First-principles data

compound; space group; system; functional; band gap by G0W0 from HSE06 [eV]; least direct gap within one spin by G0W0 from HSE06 [eV]; splitting of the conduction edge between the spins by G0W0 from HSE06 [eV]; splitting of the valence edge between the spins by G0W0 from HSE06 [eV]
copper mercury oxide (CuHgO2); C2/m; start: HSE06; G0W0 from HSE06; 2.68; 2.71; 0.00; 0.00
AsLaMnTe; Pmmn; start: HSE06; G0W0 from HSE06; 0.81; 1.19; 0.00; 0.00